First-principles data

magnesium tungsten nitride (Mg2WN3) [C2/c, no. 15]; SevenNet-l3i5 (machine-learned potential); unit-cell volume (Z = 4) 287.5 Å³